Calculated properties

PBEsol+DMFT at 600 K with a fixed double counting gives TmFePd6 (Fm-3m) (double counting: fixed, bands: pbesol, kelvin: 600) (remark: 4f levels left out; 4f moments left out) a percentage of magnetic-ion-derived states at the poorer edge of the DMFT gap Eg, reported as 0 if Eg is zero or set by a wide band of 0.00 % and an average long-lived magnetic moment of the Fe atoms from DMFT of 3.10 μ_B. PBEsol+DMFT at 600 K with a fixed double counting gives Pd3Se2 (#155) a percentage of magnetic-ion-derived states at the poorer edge of the DMFT gap Eg, reported as 0 if Eg is zero or set by a wide band of 0.00 %. r2SCAN+DMFT at 600 K with a fixed double counting predicts that Ti3VRu8Ge3Si (#221) (double counting: fixed, bands: r2scan, kelvin: 600) has a percentage of magnetic-ion-derived states at the poorer edge of the DMFT gap Eg, reported as 0 if Eg is zero or set by a wide band of 0.00 %. r2SCAN+DMFT at 600 K with a fixed double counting predicts that NiPd4Au6 (C2/m) (double counting: fixed, bands: r2scan, kelvin: 600) has a percentage of magnetic-ion-derived states at the poorer edge of the DMFT gap Eg, reported as 0 if Eg is zero or set by a wide band of 0.00 %. PBEsol+DMFT at 600 K with a fixed double counting predicts that Heusler Ni2MnSn (#225) has a percentage of magnetic-ion-derived states at the poorer edge of the DMFT gap Eg, reported as 0 if Eg is zero or set by a wide band of 0.00 %. r2SCAN+DMFT at 600 K with a fixed double counting gives Ta4CrSi3 (#140) (double counting: fixed, bands: r2scan, kelvin: 600) a percentage of magnetic-ion-derived states at the poorer edge of the DMFT gap Eg, reported as 0 if Eg is zero or set by a wide band of 0.00 %. PBEsol+DMFT at 600 K with a fixed double counting predicts that V6Mo5Rh (#71) has a percentage of magnetic-ion-derived states at the poorer edge of the DMFT gap Eg, reported as 0 if Eg is zero or set by a wide band of 0.00 %. r2SCAN+DMFT at 600 K with a fixed double counting predicts that Nb7Fe4Ge2 (#12) (double counting: fixed, bands: r2scan, kelvin: 600) has a percentage of magnetic-ion-derived states at the poorer edge of the DMFT gap Eg, reported as 0 if Eg is zero or set by a wide band of 0.00 %. r2SCAN+DMFT at 600 K with a fixed double counting predicts that Fe7Ga (#139) has a percentage of magnetic-ion-derived states at the poorer edge of the DMFT gap Eg, reported as 0 if Eg is zero or set by a wide band of 0.00 % and an average long-lived magnetic moment of the Fe atoms from DMFT of 1.64 μ_B. r2SCAN+DMFT at 600 K with a fixed double counting gives MAX-phase V2GaC a percentage of magnetic-ion-derived states at the poorer edge of the DMFT gap Eg, reported as 0 if Eg is zero or set by a wide band of 0.00 %. PBEsol+DMFT at 600 K with a fixed double counting gives MnRu3 (#194) a percentage of magnetic-ion-derived states at the poorer edge of the DMFT gap Eg, reported as 0 if Eg is zero or set by a wide band of 0.00 %. r2SCAN+DMFT at 600 K with a fixed double counting gives VFeCo4Ga2 (#166) a percentage of magnetic-ion-derived states at the poorer edge of the DMFT gap Eg, reported as 0 if Eg is zero or set by a wide band of 0.00 % and an average long-lived magnetic moment of the Fe atoms from DMFT of 2.59 μ_B. PBEsol+DMFT at 600 K with U = 8.5 eV predicts that CuNi3O6 (#65) (u: 8.5, double counting: following, bands: pbesol, kelvin: 600) has a percentage of magnetic-ion-derived states at the poorer edge of the DMFT gap Eg, reported as 0 if Eg is zero or set by a wide band of 0.00 %. r2SCAN+DMFT at 600 K with a fixed double counting gives Fe7Co4Ga (#2) a percentage of magnetic-ion-derived states at the poorer edge of the DMFT gap Eg, reported as 0 if Eg is zero or set by a wide band of 0.00 % and an average long-lived magnetic moment of the Fe atoms from DMFT of 1.98 μ_B. PBEsol+DMFT at 600 K predicts that Sr2CuO3 (distrontium cuprate) (#71) has a percentage of magnetic-ion-derived states at the poorer edge of the DMFT gap Eg, reported as 0 if Eg is zero or set by a wide band of 48 %. PBEsol+DMFT at 600 K with a fixed double counting predicts that zinc-blende cobalt mononitride (double counting: fixed, bands: pbesol, kelvin: 600) has a percentage of magnetic-ion-derived states at the poorer edge of the DMFT gap Eg, reported as 0 if Eg is zero or set by a wide band of 0.00 %. PBEsol+DMFT at 600 K with a fixed double counting predicts that YCoC (#131) (double counting: fixed, bands: pbesol, kelvin: 600) has a percentage of magnetic-ion-derived states at the poorer edge of the DMFT gap Eg, reported as 0 if Eg is zero or set by a wide band of 0.00 %. r2SCAN+DMFT at 600 K with a fixed double counting gives SrCa2LaLuFe2Nb2As2N6S (#107) (double counting: fixed, bands: r2scan, kelvin: 600) a percentage of magnetic-ion-derived states at the poorer edge of the DMFT gap Eg, reported as 0 if Eg is zero or set by a wide band of 0.00 %. r2SCAN+DMFT at 600 K with a fixed double counting predicts that MoFeC (#43) (double counting: fixed, bands: r2scan, kelvin: 600) has a percentage of magnetic-ion-derived states at the poorer edge of the DMFT gap Eg, reported as 0 if Eg is zero or set by a wide band of 0.00 %. r2SCAN+DMFT at 600 K with a fixed double counting predicts that CaTi2NbIn2 (#123) (double counting: fixed, kelvin: 600) has a percentage of magnetic-ion-derived states at the poorer edge of the DMFT gap Eg, reported as 0 if Eg is zero or set by a wide band of 0.00 %. r2SCAN+DMFT at 600 K with a fixed double counting gives FePd6Pt (#225) (double counting: fixed, bands: r2scan, kelvin: 600) a percentage of magnetic-ion-derived states at the poorer edge of the DMFT gap Eg, reported as 0 if Eg is zero or set by a wide band of 0.00 % and an average long-lived magnetic moment of the Fe atoms from DMFT of 3.16 μ_B. PBEsol+DMFT at 600 K with a fixed double counting gives Co4Ni7Zn (#123) (double counting: fixed, kelvin: 600) a percentage of magnetic-ion-derived states at the poorer edge of the DMFT gap Eg, reported as 0 if Eg is zero or set by a wide band of 0.00 %. PBEsol+DMFT at 600 K with a fixed double counting predicts that Zr9Mo4Ni (#194) has a percentage of magnetic-ion-derived states at the poorer edge of the DMFT gap Eg, reported as 0 if Eg is zero or set by a wide band of 0.00 %. PBEsol+DMFT at 600 K with a fixed double counting predicts that Ni3IrTe8 (#12) has a percentage of magnetic-ion-derived states at the poorer edge of the DMFT gap Eg, reported as 0 if Eg is zero or set by a wide band of 0.00 %.